With DFT (PBEsol), we obtain for B2 MoTa a room-temperature resistivity of 4 micro-ohm cm. With r2SCAN+rVV10, we obtain for GeCl2 in #147 a net magnetization of 0.0 μB per atom.